At the LDA level, Sc2AlGa in Amm2 (remark: doubtful: it includes the strain energy of another functional's geometry) shows a ScGa–ScAl mixing energy (Cmcm endmembers as reference) of 8.466 meV per atom.